First-principles data

crystal, symmetry, system, method, remark, result
monoclinic NaInCr₂O₈·2H₂O, "C2/m, No. 12", p-type conduction, HSE06 with spin–orbit coupling, -, 600 K Seebeck coefficient when doped to 1e+18 carriers per cubic centimeter 791 μV/K; 600 K Seebeck coefficient when doped to 1e+19 carriers per cubic centimeter 593 μV/K; 600 K Seebeck coefficient when doped to 1e+20 carriers per cubic centimeter 395 μV/K; 600 K Seebeck coefficient when doped to 1e+21 carriers per cubic centimeter 206 μV/K
monoclinic SrHfSi₂O₇, "P2₁/c, No. 14", -, r2SCAN shifted to the HSE06 gap, -, RI (long-wavelength limit) 1.71; optical dielectric constant 2.92; optical constant n at 589 nm 1.72; long-wavelength birefringence 0.008; birefringence (λ = 589 nm) 0.008; V-number 61
tetragonal La₄AsSe₃, "I4/mmm, No. 139", -, r2SCAN+rVV10, -, V_zz(As) -1.64 ×10²¹ V/m²; EFG asymmetry parameter η at the As site 0.00; absolute value of the nuclear quadrupole coupling constant of arsenic 12.3 MHz; highest NQR transition frequency for As 6.16 MHz
RuO₂(110) on InSb(110), -, -, r2SCAN+rVV10 with HSE06 band edges, this method failed a lab check: a barrier's change between two metals on one substrate, Schottky barrier to the conduction band 0.32 eV; Schottky barrier to the valence band -0.23 eV